Crystal  Symmetry  Method  Remark  Result
Na₄VNi₃O₈  R3̄m  PBE+U  -  volume of the conventional unit cell (hexagonal axes) 503.0 Å³; number of formula units Z 3
zinc silicon phosphide (ZnSiP₂)  Aem2  PBEsol  -  volume of the conventional unit cell 602.1 Å³; number of formula units Z 8
CdZnGeS₄  I4̄  vdW-DF-cx  -  volume of the conventional unit cell 305.8 Å³; number of formula units Z 2
KLiCe₂Se₄  Cmcm  r²SCAN+rVV10  -  volume of the conventional unit cell 914.9 Å³; number of formula units Z 4
Sr₂ZrTiO₆  I4/m  PBEsol  -  volume of the conventional unit cell (20 atoms) 254.4 Å³
MgZnS2  Pnma  r2SCAN  -  volume of the conventional unit cell 295.2 Å³; number of formula units Z 4
CaLaAuGa  P4/nmm  r2SCAN  -  volume of the conventional unit cell (Z = 2) 203.7 Å³
Al₂PAs  Cm  GFN1-xTB (tight binding)  -  volume of the conventional unit cell 343.2 Å³; number of formula units Z 4
LiTc2Br8  P1  r²SCAN+rVV10  -  volume of the conventional unit cell (Z = 1) 292.9 Å³
In4GaAs2Sb3  I-4m2  SevenNet-0 (machine-learned potential)  -  volume of the conventional unit cell (20 atoms) 646.5 Å³; volume per atom 32.32 Å³
NiAl2  C2/m  PBEsol  -  volume of the conventional unit cell 160.3 Å³; number of formula units Z 4
BiCd(BF₄)F₆  P2₁/c  r2SCAN  -  volume of the conventional unit cell (Z = 4) 704.6 Å³
Pt₄Au₃Ag₂Sn₃  P3̄m1  PET-OMAD-S (machine-learned potential)  -  volume of the conventional unit cell (Z = 1) 208.2 Å³; volume per atom 17.35 Å³
tetragonal silver gallium sulfide  -  PBE  -  volume of the conventional unit cell (Z = 4) 357.6 Å³
CdHgSTe  R3m  Stillinger-Weber (force field)  -  volume of the conventional unit cell (hexagonal axes) 696.7 Å³; number of atoms in the cell 24; volume per atom 29.03 Å³
α-mercury sulfide  -  PET-MAD-S 1.6+D3(BJ) (machine-learned potential)  -  volume of the conventional unit cell 143.5 Å³; number of atoms in the cell 6
Ti₃O(PO₄)₃  P2₁/m  r2SCAN  -  volume of the conventional unit cell 494.0 Å³; number of atoms in the cell 38
C₁₂H₁₀Cl₂HgN₂O₄  P1̄  r²SCAN+D3(BJ)  -  volume of the conventional unit cell 340.9 Å³; number of formula units Z 1
MgTi₄Ag₂Zn  R3̄m  r2SCAN  -  volume of the conventional unit cell (hexagonal axes) 415.0 Å³; number of atoms in the cell 24
Rh₂Co₃Ni  C2/m  HSE06  doubtful  volume of the conventional unit cell 154.2 Å³; number of formula units Z 2
WMoSe₄  P6̄m2  LDA  -  volume of the conventional unit cell 116.3 Å³; number of formula units Z 1
YCu₂As₂  P3̄m1  LAK  -  volume of the conventional unit cell (Z = 1) 96.72 Å³
full-Heusler TiFe2Ge  Fm-3m  PBEsol  -  volume of the conventional unit cell (Z = 4) 188.0 Å³; volume per atom 11.75 Å³
RbCa₂₃BiZr₃O₃₂  Cm  r²SCAN0  -  volume of the conventional unit cell 1748 Å³; number of atoms in the cell 120; volume per atom 14.57 Å³